Within HSE06, the (100) facet of As1 Ga3 N1 Sb1 [#44] (film thickness 5.6 Å) is found to have a theoretical smallest direct gap of 0.475 eV.

Ag3 Rb1 Te2 [#12] was studied in r²SCAN+rVV10, where its mean electron mass equals 0.18 m_e.

Br8 La1 Na1 Pb2 [#10] was studied in r²SCAN+SOC, where its valence spin splitting equals 0.00 meV, its valence spin splitting coefficient α equals 0.00 eV Å, its conduction spin splitting equals 0.00 meV and its conduction spin splitting coefficient α equals 0.00 eV Å.

Within LDA, MnAu4 [I4/m] is found to have a density of states within about 0.2 eV of the Fermi level of 0.329 states/eV per atom, a spin polarisation near the Fermi level of -6.45 % and a largest spin moment on one atom of 3.923 μB. In the lab, it shows an ordered moment of 4.15 μB (for Mn).

The (101) facet of Al1 Y5 [#123] (terminated by Y over Y and, on the other side, terminated by Y over YAl) was studied in r²SCAN, where its mean surface energy equals 1.14 J/m² and its mean tensile surface stress averaged over directions equals 0.7 N/m.

Within r²SCAN+rVV10, Br2 I4 Nb1 Tl2 [#12] is found to have an energy above hull of 5 meV/atom, a cohesive energy of 3.03 eV/atom, a density of 6.10 g/cm³ and a formation energy with spin-orbit coupling of -0.733 eV/atom.

A dilute Cr solute in Cr1 Ni15 Si24 [#156] was studied in r²SCAN, where its heat of solution of the dopant equals 0.99 eV, its heat of solution of the dopant at saturation equals 1.59 eV, its change of volume by one atom of the dopant equals 6.6 Å³ and its binding energy of the dopant with a vacancy equals -0.01 eV.

thallium dodecahydro-closo-dodecaborate (Tl<sub>2</sub>B<sub>12</sub>H<sub>12</sub>) [#202] was studied in r²SCAN shifted to the HSE06 gap+SOC, where its onset of direct absorption at 10 per μm equals 5.16 eV, its direct absorption at 589 nm equals 0.00 per μm and its efficiency of an ideal solar cell 0.5 μm thick by direct absorption equals 0.0 %.

Pt1 S4 Sn1 [#13] was studied in PBE0, where its theoretical band gap equals 2.66 eV.

SrCuAlSi2 [I-4m2] was studied in r²SCAN, where its unscreened plasma energy of free electrons equals 3.44 eV, its least unscreened plasma energy over polarisations equals 2.95 eV, its lowest plasmon equals 14.62 eV, its sunlight absorbed by an opaque piece equals 51 %, its daylight through a 10 nm film equals 22 % and its width of hyperbolic range equals 0.00 eV.

Cu2Cd3Cl8 [C2/m] was studied in r²SCAN+rVV10, where its electrons per atom (filled shells, Cu 3d) equals 9.8, its band centre from the valence band top (filled shells, Cu 3d) equals -0.62 eV, its electrons per atom (filled shells, Cd 4d) equals 10, its band centre from the valence band top (filled shells, Cd 4d) equals -8.53 eV, its electrons per atom (filled shells, Cl 3p) equals 5.6 and its band centre from the valence band top (filled shells, Cl 3p) equals -3.80 eV.

Cd4 S2 Se1 Te1 [#160] (+0.75% uniaxial strain parallel to [1-100]) was studied in HSE06, where its theoretical band gap equals 0.76 eV.

Ga4 Ge1 Sb2 Se1 [#121] was studied in r²SCAN, where its Frohlich mass (hole) equals 0.31 m_e and its Frohlich mass (electron) equals 0.033 m_e.

Ba1 Mn1 P2 S8 [#147] was studied in r²SCAN, where its rms displacement along one axis at 0 K (Ba) equals 0.045 Å, its rms displacement along one axis at 0 K (Mn) equals 0.043 Å, its rms displacement along one axis at 0 K (P) equals 0.047 Å and its rms displacement along one axis at 0 K (S) equals 0.056 Å.

Holes in Ba2 O6 Pd1 Ti1 [#225] was studied in r²SCAN+SOC (remark: The undoped crystal's own electrons and holes change the coefficient by 10 μV/K or more up to 10¹⁹ per cm³ at 600 K and up to 10²⁰ at 900 K, and the second set's often at heavier doping and lower temperature too. Those values, of which some even have their sign reversed, hang on the gap, and on giving electrons and holes the same relaxation time. r2SCAN usually makes a gap too narrow. HSE06 gives these bands a gap of 2.05 eV), where its Seebeck coefficient at 600 K (doping 1e+18 per cm³) equals 227 μV/K, its Seebeck coefficient at 600 K (doping 1e+19 per cm³) equals 640 μV/K, its Seebeck coefficient at 600 K (doping 1e+20 per cm³) equals 452 μV/K and its Seebeck coefficient at 600 K (doping 1e+21 per cm³) equals 259 μV/K.

Rb4TlZr7Ti4Nb7O42 [P1] was studied in HSE06, where its theoretical least direct gap equals 4.92 eV, its density equals 4.14 g/cm³ and its energy above competing phases equals 47 meV/atom.

As1 Mn2 O7 P1 [#8] was studied in r²SCAN+U, where its bulk over shear modulus equals 2.46, its longitudinal sound speed equals 6.42 km/s, its transverse sound speed equals 3.30 km/s, its mean sound speed equals 3.69 km/s, its Debye temperature equals 479 K and its minimum lattice thermal conductivity equals 1.4 W/(m K).

Within HSE06+D3(BJ), a sheet of Re1 S3 Se1 W1 [#8] (layer count 2) is found to have a density of states within about 0.2 eV of the Fermi level of 0.345 states/eV per atom.

Within PBEsol+DMFT, Co1 Ta8 [#139] is found to have a largest lasting moment of a d shell in the paramagnet of 0.215 μB, a largest instantaneous moment of a d shell of 1.505 μB and a mass enhancement of the quasiparticles of 1.061.

Within r²SCAN+rVV10, Na2 Sb2 Sr1 Zn1 [#26] is found to have an energy above hull of 0.0 meV/atom, a cohesive energy of 2.64 eV/atom, a density of 4.45 g/cm³ and a formation energy with spin-orbit coupling of -0.724 eV/atom.

the monolayer PdSe<sub>2</sub>/PtTe interface was studied in r²SCAN+rVV10, where its unrelaxed work of separation equals 0.333 J/m², its spacing equals 3.14 Å, its work function of the contact equals 4.77 eV and its change of vacuum level on adding the sheet equals 0.133 eV.

Within r²SCAN+U, Cu<sub>3</sub>(PO<sub>4</sub>)<sub>2</sub>·H<sub>2</sub>O [#15] is found to have a Curie Weiss temperature of -24 K.

Co2 O6 Sc1 [#162] was studied in PET-OMat-S (machine-learned potential) (remark: without LO-TO splitting), where its top optical phonon equals 669 cm-1.

manganese phosphorus trisulfide (MnPS<sub>3</sub>) [#148] was studied in r²SCAN+rVV10 shifted to the HSE06 gap, where its refractive index at long wavelengths equals 2.44, its electronic permittivity equals 5.97, its refractive index at 589 nm equals 2.57, its birefringence at long wavelengths equals 0.312, its birefringence at 589 nm equals 0.371 and its Abbe number equals 15.